DFT (r2SCAN) predicts that InSrBa₃ (Pmma, orthorhombic) has an EFG tensor eigenvalue Vzz for Sr of -3.68 ×10²¹ V/m², an asymmetry parameter of the electric field gradient at Sr of 0.54, a magnitude of e²qQ/h at the Sr site of 27.1 MHz, a highest ν_NQR(Sr) of 4.41 MHz, an EFG tensor eigenvalue Vzz for In of 6.95 ×10²¹ V/m² and an asymmetry parameter of the electric field gradient at In of 0.79.

hybrid DFT (HSE06) gives GaInZnSe₃Te (P1, triclinic) (uniaxial [100] strain of +2.4%, laterally clamped) a me* of 0.16 mₑ.

DFT (r2SCAN) predicts that AlMn₄Nb₂Ti (P4/mmm, tetragonal) has an electronic density of states at the Fermi level N(EF) of 0.73 per eV per atom.

In experiments on BaAl2O4 (P63), the density is 3.99 g/cm³. DFT (r2SCAN) gives barium aluminum oxide (Ama2, orthorhombic) a unit-cell parameter a of 8.808 Å, a unit cell dimension b of 9.124 Å, a c of 5.172 Å, a theoretical density of 4.080 g/cm^3, an average nearest-neighbor distance of 1.893 Å and an average distance between Al and its 4 nearest neighbours of 1.752 Å.